| formula | symmetry | method | Néel temperature T_N [K] | mean-field transition temperature T_MF [K] | Weiss temperature [K] | magnon band width [meV] | maximum spin-wave velocity [km s⁻¹] | minimum spin-wave velocity [km s⁻¹] |
|---|---|---|---|---|---|---|---|---|
| CaLa2FeO6 | P-1 | r2SCAN+U | 3.7 | 5.3 | -3.7 | 1.7 | 0.86 | 0.26 |
| orthorhombic RbGd2CuSe4 | #63 | r2SCAN+rVV10 | 10 | 15 | -19 | 1.2 | 0.62 | 0.32 |